Calculated properties

rhombohedral LaRh2Pt (space group R-3m)
functional: r2SCAN meta-GGA
plasma frequency: 3.02 eV
RMS Fermi velocity: 3.71 ×10⁵ m/s
ρ0λ product: 20.9 ×10⁻¹⁶ Ω m²
ωp,min: 2.71 eV
maximum plasma frequency: 3.16 eV
ρ0λ along the best axis: 19.8 ×10⁻¹⁶ Ω m²

CaMnRuO6 (space group P312), at 600 K
functional: r2SCAN+U
remark: metallic, and in good metals electrons carry most of the heat; the lattice part leaves out scattering by electrons, so may be too high
lattice component of thermal conductivity (κl): 2.8 W m⁻¹ K⁻¹
lattice thermal conductivity κl in the absence of isotopic disorder: 2.8 W m⁻¹ K⁻¹
κL at 100 nm grain size: 2.4 W m⁻¹ K⁻¹
phonon thermal diffusivity: 0.87 mm²/s
CV/V: 3.16 MJ/(m³ K)
heat-capacity-weighted relative anharmonic linewidth (% of phonon frequency): 4.9

orthorhombic ZrWMn (space group Imma)
functional: r2SCAN meta-GGA
minimum W–W interatomic distance: 2.59 Å
shortest W–Mn distance: 2.62 Å
shortest Zr–Mn distance: 3.06 Å

orthorhombic Pd5Pt2Al (space group Pbam)
functional: r2SCAN meta-GGA
ε′(633 nm): -16
imaginary part of the relative permittivity at 633 nm: 21

rhombohedral LiPb2InBr6 (space group R3)
functional: r2SCAN+rVV10
ab-plane effective electron mass: 0.92 m_0
electron mass parallel to the c-axis: 1.0 m_0

tetragonal In2CdF4 (space group I4/mmm)
functional: rVV10
me*: 0.31 m_0

orthorhombic CaMgS2 (space group Cmcm)
functional: r2SCAN meta-GGA
electron mass parallel to the c-axis: 0.36 m_0
electron m* (∥ a): 0.81 m_0
electron effective mass along b: 1.1 m_0

YPdSb (space group P63mc)
functional: HSE06 hybrid DFT
calculated band-gap energy: 0.00 eV

orthorhombic YFeNi4 (space group Cmmm)
functional: r2SCAN meta-GGA
bare conduction-electron plasma energy Ep: 4.26 eV
minimum Drude plasma frequency over polarization directions: 4.18 eV
lowest plasmon energy ħω_pl: 13.56 eV
plasmonic FOM (−Re ε/Im ε) at 633 nm: 0.30
solar absorptance αs (opaque): 36 %
T_lum (film thickness 10 nm): 22 %

TmMn4Al8 (space group I4/mmm)
functional: r2SCAN meta-GGA
remark: With all its spins parallel, the crystal lies 28 meV per spin above this order in r2SCAN, which is far less than in the model. So its spins don't follow the model, and none of these values can be relied on
mean-field ordering temperature excluding 4f moments: 1080 K
Curie–Weiss temperature excluding 4f moments: -877 K
magnon bandwidth W: 343 meV
speed of the fastest magnons: 120 km s⁻¹

RbHg2ScF8 (space group P-1)
functional: r2SCAN meta-GGA
hole effective mass mh* at 7° to the [1−1−1] axis: 1.3 m_0
hole effective mass mh* at 3° to the [1−11] axis: 3.9 m_0
hole effective mass mh* at 10° to the [110] axis: 43 m_0

Na2SiN2 (space group C2/m)
functional: HISS+SOC
calculated band-gap energy: 1.65 eV

trigonal SrCa2O3 (space group P-3m1), oxygen-site vacancy, site 1b, x/a = 0, y/b = 0, z/c = 0.5
functional: r2SCAN with HSE06 band edges
remark: further charges may be stable
zero-phonon energy for electron capture at a centre of charge +2: 2.73 eV
reorganisation energy λ for electron capture by a centre of charge +2: 0.83 eV
average vibrational quantum for electron capture by a centre of charge +2: 52 meV
Huang–Rhys factor S (lower bound, electron capture, q = +2): 16.0
classical CC-diagram barrier to nonradiative electron trapping by a defect of charge +2: 1.09 eV
vertical emission energy for radiative electron capture by the +2 state: 1.90 eV

Fe2Ni7 (space group P-31m)
functional: r2SCAN meta-GGA
elastic constant C11: 347 GPa
elastic constant C12: 141 GPa
elastic constant C13: 122 GPa
elastic constant C33: 400 GPa
elastic constant C44: 82.4 GPa
elastic constant C15: 42.1 GPa

orthorhombic CaBiCr2O6 (space group Pmn2_1)
functional: r2SCAN+U
elastic constant C44: 80.7 GPa
elastic constant C55: 93.9 GPa
elastic constant C66: 111 GPa

orthorhombic La3Pt2Ge3 (space group Cmcm)
functional: r2SCAN meta-GGA
shear modulus: 41.4 GPa
modulus of elasticity in tension: 107 GPa
Poisson's ratio (μ): 0.29
theoretical density: 8.85 g/cc
bulk modulus of elasticity: 82.4 GPa
universal anisotropy index (5G_V/GR + KV/KR − 6): 0.10

LaPdSb (space group F-43m)
functional: r2SCAN+rVV10
calculated band-gap energy: 0.44 eV

CsUSeS (space group R3m)
functional: r2SCAN+rVV10
net magnetic moment μ: 0.75 μB/atom

hexagonal Y2Mn3Ni (space group P6_3/mmc)
functional: r2SCAN meta-GGA
net magnetic moment μ: 0.50 μB/atom

a-Al21.9Si18O42.7N17.4
functional: r2SCAN+rVV10
remark: a learned potential made the glass
vibrational specific heat (harmonic, T = 500 K): 0.988 J/g·K
vibrational specific heat (harmonic, T = 600 K): 1.05 J/g·K

orthorhombic W3PdB3 (space group Cmcm)
functional: r2SCAN meta-GGA
W 5d contribution to N(EF) in states per eV per W atom: 0.48
Pd 4d contribution to N(EF) in states per eV per Pd atom: 0.20
B 2p contribution to N(EF) in states per eV per B atom: 0.075

orthorhombic Ba3Pd2Sb3 (space group Cmcm)
functional: r2SCAN+rVV10
plasma frequency: 1.98 eV
RMS Fermi velocity: 4.75 ×10⁵ m/s
ρ0λ product: 62.2 ×10⁻¹⁶ Ω m²
ωp,min: 0.44 eV
maximum plasma frequency: 3.14 eV
ρ0λ along the best axis: 25.8 ×10⁻¹⁶ Ω m²

orthorhombic Cs2MnTiSe4 (space group Fddd)
functional: r2SCAN+rVV10
hull distance: 5 meV atom⁻¹
E_coh per atom: 3.97 eV atom⁻¹
theoretical density: 4.20 g/cc

monoclinic GeVTe6 (space group C2/m)
functional: r2SCAN+rVV10
mean atomic spin moment of vanadium including its induced spin density: 1 Bohr magnetons

amorphous B2Si2O7 on GaN
functional: r2SCAN with hybrid band edges
remark: a learned potential made the glass
valence-edge offset (barrier for holes from GaN into B2Si2O7): 3.136 eV

tetragonal Ti2CN (space group P4/mmm), dilute-limit Cu incorporation
functional: r2SCAN meta-GGA
remark: it replaces C; with a chemical potential of -0.99 eV for the replaced atom
enthalpy of dissolution of the solute from its elemental form: 2.97 eV

trigonal InAl2NP2 (space group P3m1), under 8 GPa pressure
functional: r2SCAN meta-GGA
lowest q = 0 optical phonon frequency ν_opt (minus sign if imaginary): 68.11 1/cm
average lattice thermal conductivity at 300 K: 36.65 W m⁻¹ K⁻¹
κ_lat ⊥ c at 300 K: 42.80 W m⁻¹ K⁻¹
c-axis lattice thermal conductivity at 300 K: 24.34 W m⁻¹ K⁻¹
mean κ_lat of the monoisotopic crystal at T = 300 K: 36.73 W m⁻¹ K⁻¹

rhombohedral Ni2FeSbO6 (space group R3), T = 600 K
functional: r2SCAN+U
median phonon MFP for thermal transport: 32 nm
κ-weighted median phonon speed: 3.7 km s⁻¹
median lifetime of the phonons responsible for heat conduction: 7.1 ps

triclinic Ba2YAlSe5 (space group P-1), yttrium-site vacancy
functional: r2SCAN+rVV10 with HSE06 band edges
(+1/−1) transition level above the valence band: 0.95 eV
(+1/−1) transition level below the conduction band: 1.59 eV
(−2/−3) triple acceptor level above the valence band: 1.58 eV
(−2/−3) triple acceptor level below the conduction band: 0.95 eV

Ta3Cu on amorphous HfSiO4
functional: r2SCAN meta-GGA
remark: a learned potential made the glass
Φm of the separated electrode: 3.947 eV
unrelaxed work of separation: 1.800 J m-2

tetragonal RuAl2 (space group I4/mmm), beryllium on the aluminum site, 1 out of 18
functional: MACE-MPA-0 (machine-learned potential)
ΔE_sub: 0.64 eV

Sm2Mn2Fe15 (space group R-3m)
functional: r2SCAN meta-GGA
shear modulus: 48 GPa